Task: estimate the DFT-r2SCAN result for MgTiON (P4/nmm).
Answer: unit cell volume 75.68 Å³ and number of formula units Z 2

Task: estimate the DFT-PBE result for alpha-zirconium monosilicide (Pnma).
Answer: conventional cell volume 142.1 Å³, number of atoms in the cell 8 and volume per atom 17.76 Å³

Task: estimate the DFT-r2SCAN result for In5As2Sb3 (Imm2).
Answer: volume of the unit cell (20 atoms) 648.2 Å³

Q: What does DFT-r2SCAN give for RhAsTe (P21/c)?
A: The unit cell volume is 247.2 Å³, the number of atoms in the cell is 12 and the volume per atom is 20.60 Å³.